formula  symmetry  method  cell volume [Å³]  number of atoms in the cell  volume per atom [Å³]
TaNi4Pd  F-43m  r2SCAN  289.7  24  12.07